DFT results

compound & symmetry & theory & result \\
\hline
ZrCo2B2 & #11 & r2SCAN & colour CIELAB (L*) 79; colour CIELAB (a*) 1; colour CIELAB (b*) 3; colour CIELAB (C*) 3 \\
Ba2SrSi6O12N2 & #147 & HSE06 & calculated band gap 6.3 eV \\